{"compound": "V2O5", "space_group": "P21/c", "method": "r2SCAN+rVV10", "m* of holes at 3° from the c-axis [m_e]": 3.4, "valence-band hole effective mass at an angle of 3° to the reciprocal axis a* [m_e]": 9.6, "hole effective mass along [010] [m_e]": 16}
{"compound": "Sr₃CaNi", "space_group": "Pm3̄m", "method": "r2SCAN", "λ_dip (reflectance) [nm]": 460, "minimum reflectance of the dip [%]": 45}
{"compound": "HgAsO₃", "space_group": "P3̄1m", "method": "r2SCAN", "√⟨u_c²⟩ of Hg at 298 K [Å]": 0.076, "rms displacement of Hg perpendicular to c at 298 K [Å]": 0.168, "√⟨u_c²⟩ of As at 298 K [Å]": 0.084, "rms displacement of As perpendicular to c at 298 K [Å]": 0.062, "√⟨u_c²⟩ of O at 298 K [Å]": 0.092, "rms displacement of O perpendicular to c at 298 K [Å]": 0.079}
{"compound": "YPt₆Ga₄", "space_group": "P6̄m2", "method": "r2SCAN", "CIELAB lightness L*": 78, "colour parameter a*": 1, "CIELAB b*": 4, "CIE 1976 a,b chroma": 4}
{"compound": "CuPt-ordered GaSb₀.₅As₀.₅", "system": "1:1 superlattice", "method": "rSCAN", "density of states within about 0.4 eV of the Fermi energy [states/eV per atom]": 0.034}
{"compound": "C₄H₇AsO₂S₂", "space_group": "Fdd2", "method": "HSE06", "computed band gap [eV]": 4.4}
{"compound": "TiNbNi₂", "space_group": "P3̄m1", "method": "r2SCAN", "density ρ [g cm⁻³]": 7.86, "signed distance to the hull of all other phases (positive above) [meV atom⁻¹]": 39, "cohesive energy per atom [eV atom⁻¹]": 5.40, "electronic DOS g(E_F) [per eV per atom]": 0.89}
{"compound": "BeAs₂", "space_group": "C2/c", "system": "tellurium dopant on an arsenic site, at (0.24, 0.31, 0.25), Wyckoff 8f", "method": "r2SCAN with HSE06 band edges", "ε(+/0) − E_v [eV]": 0.98, "donor ionization energy (+/0) [eV]": 0.03}
{"compound": "paratellurite (TeO₂)", "system": "p-type transport", "method": "HSE06+SOC", "(PF/τ)_max (300 K) [×10¹⁰ W/(m K² s)]": 22, "(PF/τ)_max (600 K) [×10¹⁰ W/(m K² s)]": 41, "(PF/τ)_max (900 K) [×10¹⁰ W/(m K² s)]": 52}
{"compound": "Sc₃SnB", "space_group": "Pm3̄m", "method": "r2SCAN", "mean Sc Bader volume [Å3]": 12.2, "mean Sn Bader volume [Å3]": 42.6, "mean B Bader volume [Å3]": 21.3}
{"compound": "RbAuBr4", "space_group": "P21/c", "system": "interstitial Au, in equilibrium with the phases into which the crystal would decompose", "method": "r2SCAN+rVV10 with HSE06 band edges", "remark": "further charges may be stable", "E_form at the VBM (q = +3) [eV]": 0.06, "E_form at the VBM (q = +2) [eV]": -0.44, "E_form at the VBM (q = +1) [eV]": -0.38, "E_form at the VBM (q = -1) [eV]": 3.46}
{"compound": "grossular (Ca₃Al₂Si₃O₁₂)", "expt.": "shear modulus = 108.9 GPa (grossular, garnet, single crystal, 298 K, 99 mol% grossular), Poisson's ratio = 0.237 (grossular garnet, 300 K, isotropic average from elastic moduli), C11 = 321.7 GPa (grossular, garnet, single crystal, 298 K, 99 mol% grossular), C12 = 91.2 GPa (grossular, garnet, single crystal, 298 K, 99 mol% grossular)", "method": "LAK", "aggregate shear modulus [GPa]": 111, "E (polycrystalline average) [GPa]": 274, "orientation-averaged Poisson's ratio": 0.237, "elastic stiffness c11 [GPa]": 331, "elastic stiffness c12 [GPa]": 95.3, "elastic stiffness c13 [GPa]": 95.3}